TbMg(110) [Pm-3m]/ZnSiAs2(110) [I-42d] by r²SCAN+rVV10 with HSE06 band edges (remark: this method failed a lab check: a barrier's change between two metals on one substrate; 4f levels left out) -> Schottky barrier height for electrons 0.783 eV, Schottky barrier height for holes 0.910 eV
PtNi2Cr [P4/mmm] by r2SCAN -> (ρλ)_max (worst transport axis) 9.07 ×10⁻¹⁶ Ω m², current spin polarization 61 %